Computed values

When ScZr3Co4 (space group Im-3m, No. 229) is calculated with r2SCAN, the unit-cell volume (Z = 2) is 260.6 Å³.
When Mn6Ga2B (space group I4/mmm, No. 139) is calculated with r2SCAN, the unit-cell volume is 242.3 Å³, the number of atoms in the cell is 18 and the volume per atom is 13.46 Å³.
We ran PBEsol on NbZr3C2N2 (space group Cmmm, No. 65) and found that its unit-cell volume (16 atoms) is 189.1 Å³.
We ran PBEsol on FeRhO4 (space group Imm2, No. 44) and found that its unit-cell volume is 226.4 Å³ and its number of atoms in the cell is 24.
When CoAuIn3 (space group P3m1, No. 156) is calculated with r2SCAN, the unit-cell volume is 97.68 Å³ and the number of formula units Z is 1.
When NaSrSiTe (space group P-4, No. 81) is calculated with r²SCAN+rVV10, the unit-cell volume (Z = 4) is 513.8 Å³.
When Y3Sb2Se (space group P-3m1, No. 164) is calculated with r2SCAN, the unit-cell volume (Z = 1) is 167.4 Å³.
We ran vdW-DF2 on NbBiCl (space group P3m1, No. 156) and found that its unit-cell volume is 80.13 Å³ and its number of atoms in the cell is 3.